Computed values

amorphous Ta44Hf32Y24 oxide was studied in r2SCAN+rVV10 (remark: a learned potential made the glass; this method failed its lab check; its conductivities tend to be low), where its Allen-Feldman thermal conductivity (600 K) equals 0.938 W/(m K).
a-Ge35As33Te32 (at.%) was studied in r2SCAN+rVV10 (remark: a learned potential made the glass; this method failed its lab check; its conductivities tend to be low), where its Allen-Feldman thermal conductivity (100 K) equals 0.151 W/(m K), its Allen-Feldman thermal conductivity (150 K) equals 0.160 W/(m K), its Allen-Feldman thermal conductivity (200 K) equals 0.164 W/(m K), its Allen-Feldman thermal conductivity (250 K) equals 0.166 W/(m K), its Allen-Feldman thermal conductivity (400 K) equals 0.168 W/(m K) and its Allen-Feldman thermal conductivity (500 K) equals 0.168 W/(m K).
amorphous Hf56Ta27Al17 oxide was studied in r2SCAN+rVV10 (remark: a learned potential made the glass; this method failed its lab check; its conductivities tend to be low), where its Allen-Feldman thermal conductivity (600 K) equals 0.923 W/(m K).
Within r2SCAN+rVV10, a-Si77B18C5 (at.%, ρ = 2.479 g/cm³) (remark: a learned potential made the glass; this method failed its lab check; its conductivities tend to be low) is found to have a Allen-Feldman thermal conductivity (600 K) of 0.819 W/(m K).